DFT results

| Formula | Space group | Method | Result |
|---|---|---|---|
| TlMnTiS3 | Cmcm | DFT (r2SCAN) | volume of the unit cell 504.5 Å³; number of formula units Z 4 |
| TiGaCu2S4 | I-4, #82 | DFT (PBEsol) | unit cell volume 297.8 Å³; number of formula units Z 2 |
| WPO4 | I41/a, #88 | DFT (PBEsol) | volume of the conventional unit cell (24 atoms) 225.5 Å³ |
| SnIn4S4 | Pa-3, #205 | DFT (r2SCAN) | unit-cell volume (72 atoms) 1974 Å³ |
| BaCa3O4 | Cmmm | DFT (PBEsol) | volume of the conventional unit cell 247.1 Å³; number of formula units Z 2 |
| Hg4Pd3Zr | I4/mmm, #139 | DFT (PBEsol) | volume of the unit cell 292.3 Å³; number of formula units Z 2; volume per atom 18.27 Å³ |
| Zn3CdSn8 | Pm-3m | hybrid DFT (HSE06) | conventional cell volume 313.8 Å³; number of atoms in the cell 12 |
| CdSrAsI | R-3m, #166 | PET-OMat-S+D3(BJ) (machine-learned potential) | volume of the unit cell (hexagonal axes, Z = 6) 765.9 Å³ |
| ZnAgF3 | Pm-3m, #221 | hybrid DFT (HSE06) | unit cell volume (5 atoms) 65.35 Å³; volume per atom 13.07 Å³ |
| AlRh | P2/m, #10 | DFT (PBEsol) | volume of the conventional unit cell 82.02 Å³; number of formula units Z 3 |
| CoGe3Ni2Si3 | I-4m2, #119 | DFT (PBEsol) | unit cell volume 248.9 Å³; number of atoms in the cell 18; volume per atom 13.83 Å³ |
| KNaNb2Te4 | P-3m1 | r²SCAN+rVV10 | conventional cell volume (8 atoms) 211.4 Å³ |